Computed values

1. NbTa [Cmmm]: MACE-MPA-0 (machine-learned potential) volume of the unit cell 73.28 Å³, number of formula units Z 2
2. Cr5B2 [Cmmm, orthorhombic]: DFT (r2SCAN) cell volume 711.9 Å³, number of formula units Z 10